Computed values

Within PET-OMat-S (machine-learned potential), HgInGaS₄ (space group I4̄) (1 + 1 superlattice) is found to have a bulk modulus of 32 GPa. Within r²SCAN+rVV10 shifted to the HSE06 gap, Tl₃Nd₂TbTe₆ (space group C2/m) is found to have a refractive index at long wavelengths of 3.01, an electronic permittivity of 9.05, a refractive index at 589 nm of 3.56, a birefringence at long wavelengths of 0.029, a birefringence at 589 nm of 0.023 and an onset of direct absorption at 1 per μm of 2.20 eV.